[r2SCAN+rVV10] P63mc AlN(10-10) on P42/mnm MgF2(110): work per unit area to separate the interface into two free surfaces = 1.60 J/m², minimum interfacial distance = 1.79 Å, dipole potential step across the interface = -0.446 eV
[DFT-r2SCAN] CoPt3Si8 in Cmmm: resistivity ρ at 300 K = 12.8 micro-ohm cm
[DFT-HSE06] BaRh(BO3)2 in R-3: calculated Eg^dir = 1.74 eV
[r2SCAN+rVV10] Ni2(m-dobdc) (C8H2Ni2O6): shear modulus = 7.4 GPa, Young's modulus E = 19.7 GPa, Poisson's ratio ν = 0.33, density = 1.21 g cm⁻³, bulk modulus = 19.1 GPa, AU = 17
[DFT-r2SCAN] TiFe2Pb in Fm-3m (remark: without LO-TO splitting): highest optical phonon frequency at Γ = 254 1/cm
[DFT-r2SCAN] Rb2IrTe3O12 in C2/m, No. 12, 193Ir Mössbauer spectrum: δ(Ir) relative to metallic Ir = -1.01 mm/s
[r2SCAN+rVV10] Tl3PO3S in P63, No. 173: formation energy = -1.37 eV atom⁻¹
[r2SCAN+rVV10] Pm-3m HfIr3(110) on Cm ScAl3N4(010) [wurtzite (11-20)] (remark: this method failed a lab check: work of separation): work per unit area to separate the interface into two free surfaces = 2.57 J/m²
[r2SCAN+rVV10] Rb3AgU2Se6 in C2/m, No. 12: spin polarization of the current = 100 %
[r2SCAN and r2SCAN+rVV10] ordered Cd0.5Zn0.5Te in P-4m2, No. 115: no = 2.773, refractive index for light polarized along the c axis = 2.781
[DFT-r2SCAN] Fr3Na(O2)4 in I-42m: conduction-band effective mass parallel to the ab plane = 13 mₑ, me*[001] = 13 mₑ
[DFT-r2SCAN] Sr7CaRh2O12 in R32, No. 155: absolute difference between majority- and minority-spin VBM energies = 0.17 eV, opposite-spin conduction band edge above the CBM = 2.29 eV
[DFT-r2SCAN] Mg4RhCu3 in P4/mmm, No. 123: bulk modulus = 88 GPa
[HSE06+SOC] Ge3As2P in C2/m, electrons: Seebeck coefficient (1e+18 cm⁻³ doping, 600 K) = -619 μV K⁻¹, Seebeck coefficient (1e+19 cm⁻³ doping, 600 K) = -423 μV K⁻¹, Seebeck coefficient (1e+20 cm⁻³ doping, 600 K) = -240 μV K⁻¹, Seebeck coefficient (1e+21 cm⁻³ doping, 600 K) = -101 μV K⁻¹
[strained cells' stresses (r2SCAN+U)] CsCuO in Pnma, No. 62, temperature: 600, bands: hse06, carriers: holes, doping: 19: longitudinal modulus used as AMSET input = 36 GPa
[DFT-r2SCAN] Ir5Co in P4/mmm, No. 123: V/N = 13.7 Å^3/atom